Compound & Space group & Method & Result \\
\hline
gallium nitride (GaN) & P6$_3$/mmc & PET-MAD-S 1.6+D3(BJ) (machine-learned potential) & cell volume 38.20 Å³; number of atoms in the cell 4 \\
Cs$_2$TiBr$_4$I$_2$ & Immm & PET-OMat-S (machine-learned potential) & cell volume 737.4 Å³; number of formula units Z 2 \\
barium lanthanum titanium oxide (Ba$_3$LaTi$_4$O$_{12}$) & Im-3m & DFT-r2SCAN & cell volume 503.6 Å³; number of atoms in the cell 40; volume per atom 12.59 Å³ \\
lithium gallium sulfide (LiGaS$_2$) & I-42d & PET-MAD-S 1.6 (machine-learned potential) & cell volume (16 atoms) 320.0 Å³; volume per atom 20.00 Å³ \\
LiAg$_5$Sb$_2$O$_8$ & P-4 & DFT-HSE06 & cell volume (Z = 1) 242.7 Å³; volume per atom 15.17 Å³ \\
zirconium iron antimonide (Zr$_{10}$FeSb$_5$) & I422 & DFT-r2SCAN & cell volume 694.1 Å³; number of formula units Z 2; volume per atom 21.69 Å³ \\
indium gallium phosphide (InGa$_2$P$_3$) & C222$_1$ & DFT-r2SCAN & cell volume (24 atoms) 527.0 Å³; volume per atom 21.96 Å³ \\
niobium tungsten molybdenum sulfide (NbWMo$_2$S$_8$) & Pmm2 & r²SCAN+D3(BJ) & cell volume 217.9 Å³; number of atoms in the cell 12 \\
chromium sulfide (Cr$_2$S$_3$) & Fddd & DFT-r2SCAN & cell volume (Z = 16) 1418 Å³; volume per atom 17.73 Å³ \\
magnesium scandium nitride (Mg$_3$ScN$_3$) & Pmma & DFT-r2SCAN & cell volume 177.9 Å³; number of formula units Z 2 \\
perovskite BiInO$_3$ & Pna2$_1$ & DFT-r2SCAN & cell volume (20 atoms) 283.0 Å³ \\
Ag$_3$Cu$_2$ intermetallic & I4/mmm & MEAM (force field) & cell volume 147.7 Å³; number of atoms in the cell 10 \\
aluminum ruthenium oxide (Al$_2$RuO$_6$) & Pbcn & DFT-r2SCAN & cell volume (36 atoms) 334.8 Å³ \\
NaZrPd$_6$ intermetallic & I4/mmm & DFT-r2SCAN & cell volume 507.8 Å³; number of formula units Z 4 \\
yttrium scandium indium nitride (YSc$_2$In$_2$N$_5$) & Immm & SevenNet-0 (machine-learned potential) & cell volume 256.4 Å³; number of formula units Z 2 \\
magnesium cadmium oxide (Mg$_3$CdO$_4$) & P-43m & RPBE & cell volume 111.7 Å³; number of formula units Z 1 \\